DFT results

We ran r2SCAN on Nd6N3S4Cl (Pnma) and found that its V_zz(Cl) is 3.62 ×10²¹ V/m², its EFG asymmetry (Cl) is 0.85, its absolute value of eQV_zz/h at the chlorine nucleus is 7.14 MHz and its highest NQR transition frequency for Cl is 3.98 MHz.
When Ba2Mg9In3 (C2/c) is calculated with r2SCAN, the V_zz(Ba) is 2.07 ×10²¹ V/m², the EFG asymmetry (Ba) is 0.29, the absolute value of eQV_zz/h at the barium nucleus is 11.8 MHz and the highest NQR transition frequency for Ba is 6.00 MHz.
When Sc5CS5 (C2/m) is calculated with r2SCAN, the V_zz(C) is 1.24 ×10²¹ V/m² and the EFG asymmetry (C) is 0.04.
We ran r2SCAN+rVV10 on SrPdZrTe3 (P2_1/m) and found that its V_zz(Sr) is 2.51 ×10²¹ V/m², its EFG asymmetry (Sr) is 0.08, its absolute value of eQV_zz/h at the strontium nucleus is 18.5 MHz, its highest NQR transition frequency for Sr is 3.08 MHz, its V_zz(Pd) is 1.90 ×10²¹ V/m² and its EFG asymmetry (Pd) is 0.18.
When Nb2IrZn (Pmmm) is calculated with r2SCAN, the V_zz(Nb) is -4.15 ×10²¹ V/m², the absolute value of eQV_zz/h at the niobium nucleus is 32.1 MHz, the highest NQR transition frequency for Nb is 5.33 MHz, the V_zz(Zn) is 3.78 ×10²¹ V/m² and the EFG asymmetry (Zn) is 0.52.
When Cs2NbTe3 (Cmcm) is calculated with r2SCAN+rVV10, the V_zz(Cs) is 6.20 ×10²¹ V/m², the EFG asymmetry (Cs) is 0.73, the absolute value of eQV_zz/h at the cesium nucleus is 0.515 MHz, the highest NQR transition frequency for Cs is 0.104 MHz, the V_zz(Nb) is 11.1 ×10²¹ V/m² and the EFG asymmetry (Nb) is 0.00.
When LaYPdZn (Amm2) is calculated with r2SCAN, the V_zz(Pd) is -11.2 ×10²¹ V/m², the EFG asymmetry (Pd) is 0.45, the absolute value of eQV_zz/h at the palladium nucleus is 179 MHz, the highest NQR transition frequency for Pd is 51.8 MHz, the V_zz(Zn) is 3.59 ×10²¹ V/m² and the EFG asymmetry (Zn) is 0.16.
We ran r2SCAN on Na3Pb2US6 (C2/m) and found that its V_zz(Pb) is 1.75 ×10²¹ V/m² and its EFG asymmetry (Pb) is 0.64.
When CaYCu2Ge2 (P-3m1) is calculated with r2SCAN, the V_zz(Cu) is 4.77 ×10²¹ V/m², the EFG asymmetry (Cu) is 0.00, the absolute value of eQV_zz/h at the copper nucleus is 25.4 MHz, the highest NQR transition frequency for Cu is 12.7 MHz, the V_zz(Ge) is -1.45 ×10²¹ V/m² and the EFG asymmetry (Ge) is 0.00.
We ran r2SCAN on Ba4Ag2Au (C2/m) and found that its V_zz(Ag) is 6.97 ×10²¹ V/m² and its EFG asymmetry (Ag) is 0.55.
We ran r2SCAN on Y2RhGeSi (C2/m) and found that its V_zz(Si) is 2.45 ×10²¹ V/m² and its EFG asymmetry (Si) is 0.28.
We ran r2SCAN+rVV10 on Sn4Se3S2 (C2/m) and found that its V_zz(S) is 5.21 ×10²¹ V/m², its EFG asymmetry (S) is 0.87, its absolute value of eQV_zz/h at the sulfur nucleus is 8.74 MHz and its highest NQR transition frequency for S is 4.90 MHz.
When Ag3(PO4)2 (P-1) is calculated with r2SCAN, the V_zz(P) is -2.53 ×10²¹ V/m² and the EFG asymmetry (P) is 0.89.
We ran r2SCAN on Mg2PdSn (P4/mmm) and found that its V_zz(Mg) is 0.28 ×10²¹ V/m², its EFG asymmetry (Mg) is 0.00, its absolute value of eQV_zz/h at the magnesium nucleus is 1.36 MHz, its highest NQR transition frequency for Mg is 0.408 MHz, its V_zz(Pd) is 3.55 ×10²¹ V/m² and its EFG asymmetry (Pd) is 0.00.
When Li2FeRh3O8 (R-3m) is calculated with r2SCAN+U, the V_zz(Rh) is 3.79 ×10²¹ V/m² and the EFG asymmetry (Rh) is 0.30.
When HfNb2C3 (P-3m1) is calculated with r2SCAN, the V_zz(Hf) is 4.45 ×10²¹ V/m², the EFG asymmetry (Hf) is 0.00, the absolute value of eQV_zz/h at the hafnium nucleus is 363 MHz, the highest NQR transition frequency for Hf is 77.8 MHz, the V_zz(Nb) is -1.15 ×10²¹ V/m² and the EFG asymmetry (Nb) is 0.00.